Computed values

At the r2SCAN meta-GGA level, monoclinic Y2(CN2)3 (yttrium carbodiimide) [C2/m] shows an average atomic volume at 300 K of 12.90 Å³/atom, a density at 300 K of 3.49 g/cm^3, a static bulk modulus of 96 GPa, an inverse compressibility at 0 K of 94 GPa, an inverse compressibility at 300 K of 92 GPa and an isobaric heat capacity at 300 K of 180 J/(mol K).
According to PBEsol+DMFT, tetragonal Al3Ru2 [I4/mmm] (under uniaxial strain of -1% in the [100] direction) has a γel of 3.035 mJ/(mol K²).
At the PBEsol+DMFT level, tetragonal NiRuTa2 [P4/mmm] shows a γel of 9.192 mJ/(mol K²).
According to PBEsol+DMFT, orthorhombic CoIr2W [Amm2] has a γel of 11.436 mJ/(mol K²).
At the r2SCAN meta-GGA level, Ba2MgIn6 [P-3m1] shows an energy above hull (E_hull) of 59 meV/atom, an atomisation energy per atom of 2.71 eV/atom, a Fermi-level density of states of 0.44 per eV per atom, a Sommerfeld constant without mass enhancement of 9.45 mJ/(mol K²) and a volumetric mass density of 6.12 g/cm^3.
At the r2SCAN+rVV10 level, monoclinic CoNi5Se12 [C2/m] shows an energy above hull (E_hull) of 11 meV/atom, an atomisation energy per atom of 3.78 eV/atom, a Fermi-level density of states of 0.29 per eV per atom, a Sommerfeld constant without mass enhancement of 12.2 mJ/(mol K²) and a volumetric mass density of 6.43 g/cm^3.
At the r2SCAN meta-GGA level, hexagonal GaCo3Mg2 [P63/mmc] shows an energy above hull (E_hull) of 9 meV/atom, an atomisation energy per atom of 3.54 eV/atom, a Fermi-level density of states of 0.32 per eV per atom, a Sommerfeld constant without mass enhancement of 4.56 mJ/(mol K²) and a volumetric mass density of 5.89 g/cm^3.
At the PET-OMAD-S (machine-learned potential) level, cubic PbSn3Te4 [Pm-3m] shows an average linear CTE at 300 K of 21.75 ppm/K, an overall Grueneisen parameter (T = 300 K) of 2.118, an isobaric heat capacity at 300 K of 205.28 J/(mol K) and a standard entropy at 298.15 K of 414.80 J/(mol K).
According to PBEsol+DMFT, trigonal TaVSiC3 [P3m1] has a γel of 8.304 mJ/(mol K²).
At the r2SCAN meta-GGA level, RuNbO4 [I41md] shows an energy above hull (E_hull) of 18 meV/atom, an atomisation energy per atom of 6.13 eV/atom, a Fermi-level density of states of 0.11 per eV per atom, a Sommerfeld constant without mass enhancement of 1.56 mJ/(mol K²) and a volumetric mass density of 6.39 g/cm^3.
According to r2SCAN meta-GGA, triclinic Zr3HfO8 [P1] has a 50 K vibrational entropy of 8 J/(mol K), a 100 K vibrational entropy of 42 J/(mol K), a 200 K vibrational entropy of 130 J/(mol K), a 298 K vibrational entropy of 210 J/(mol K), a 600 K vibrational entropy of 389 J/(mol K) and a 1000 K vibrational entropy of 534 J/(mol K).
At the r2SCAN+rVV10, harmonic, at constant volume level, trigonal Tb18Pb8I18Cl [P-3m1] (element: Cl) shows a constant-volume heat capacity at 298 K (r2SCAN, harmonic approximation) of 1102 J/(mol K).
According to r2SCAN meta-GGA, SrPtGa2 [Cmcm] has an energy above hull (E_hull) of 25 meV/atom, an atomisation energy per atom of 4.10 eV/atom, a Fermi-level density of states of 0.43 per eV per atom, a Sommerfeld constant without mass enhancement of 4.00 mJ/(mol K²), a volumetric mass density of 8.09 g/cm^3 and a spin-orbit-corrected formation energy per atom of -0.800 eV/atom.
At the PBEsol+DMFT level, Ti2GaC [R-3m] shows a γel of 3.528 mJ/(mol K²).
According to r2SCAN meta-GGA, orthorhombic NdLiGe2 [Pnma] has an energy above hull (E_hull) of 0.0 meV/atom, a Fermi-level density of states of 0.28 per eV per atom, a Sommerfeld constant without mass enhancement of 2.64 mJ/(mol K²) and a volumetric mass density of 5.96 g/cm^3.
At the PBEsol+DMFT level, Y2Ni2Te [P-6m2] shows a γel of 14.570 mJ/(mol K²).
According to r2SCAN meta-GGA, tetragonal Sn2AlLa9 [P4/mmm] has an energy above hull (E_hull) of 13 meV/atom, an atomisation energy per atom of 4.24 eV/atom, a Fermi-level density of states of 1.25 per eV per atom, a Sommerfeld constant without mass enhancement of 35.3 mJ/(mol K²), a volumetric mass density of 6.59 g/cm^3 and a spin-orbit-corrected formation energy per atom of -0.443 eV/atom.
At the r2SCAN meta-GGA level, Au3Sb2 [R-3m] shows an energy above hull (E_hull) of 33 meV/atom, an atomisation energy per atom of 3.07 eV/atom, a Fermi-level density of states of 0.42 per eV per atom, a Sommerfeld constant without mass enhancement of 4.90 mJ/(mol K²), a volumetric mass density of 12.35 g/cm^3 and a spin-orbit-corrected formation energy per atom of 0.000 eV/atom.
According to r2SCAN meta-GGA, Ti3Pt5 [Fmmm] has an energy above hull (E_hull) of 68 meV/atom, an atomisation energy per atom of 6.26 eV/atom, a Fermi-level density of states of 0.45 per eV per atom, a Sommerfeld constant without mass enhancement of 8.48 mJ/(mol K²), a volumetric mass density of 15.21 g/cm^3 and a spin-orbit-corrected formation energy per atom of -0.937 eV/atom.
At the PBEsol+DMFT level, 211 MAX phase vanadium aluminum carbide (V2AlC) shows a γel of 7.204 mJ/(mol K²). In the lab, it shows a Sommerfeld coefficient of 9.08 mJ/(mol K²) (MAX phase, low-temperature heat capacity).
At the r2SCAN meta-GGA level, tetragonal Ru3WSi2 [P4/mmm] shows an energy above hull (E_hull) of 0.0 meV/atom, an atomisation energy per atom of 6.50 eV/atom, a Fermi-level density of states of 0.35 per eV per atom, a Sommerfeld constant without mass enhancement of 4.92 mJ/(mol K²), a volumetric mass density of 11.5 g/cm^3 and a spin-orbit-corrected formation energy per atom of -0.462 eV/atom.
At the r2SCAN meta-GGA level, rhombohedral Sn2Ca [R-3m] shows an energy above hull (E_hull) of 0.0 meV/atom, an atomisation energy per atom of 3.42 eV/atom, a Fermi-level density of states of 0.17 per eV per atom, a Sommerfeld constant without mass enhancement of 1.20 mJ/(mol K²), a volumetric mass density of 4.88 g/cm^3 and a spin-orbit-corrected formation energy per atom of -0.549 eV/atom.
According to PET-MAD, harmonic, at constant volume, on a structure that the potential relaxed and DFT didn't, In2AlO4 [R-3m] has a harmonic heat capacity at 298 K by a learned potential of 130.9 J/(mol K).
At the r2SCAN+rVV10 level, HfSbS4 [C2/m] shows an energy above hull (E_hull) of 73 meV/atom, an atomisation energy per atom of 4.61 eV/atom, a Fermi-level density of states of 0.31 per eV per atom, a Sommerfeld constant without mass enhancement of 4.44 mJ/(mol K²), a volumetric mass density of 5.11 g/cm^3 and a spin-orbit-corrected formation energy per atom of -0.969 eV/atom.